Computed values

AsGdOZn (P4/nmm)
functional: r2SCAN
formation energy: -2.00 eV/atom

Ba2CaS3 (P-3m1)
functional: SevenNet-0 (machine-learned potential)
formation energy: -2.10 eV/atom

Al3As4In2Sb (I-4m2)
functional: PBEsol
formation energy: -0.26 eV/atom

Ir2Pa2Sn (P4/mbm)
functional: r2SCAN
formation energy: -0.92 eV/atom